monoclinic Ag₂CO₃, under an applied pressure of 2.5 GPa by r2SCAN => maximum first-shell bond length around carbon 1.296 Å, dilatation ΔV/V -4.483 %